DFT results

crystal	symmetry	theory	volume of the unit cell [Å³]	number of formula units Z
tetragonal WMoNb2O10	P-4m2	WC	195.2	1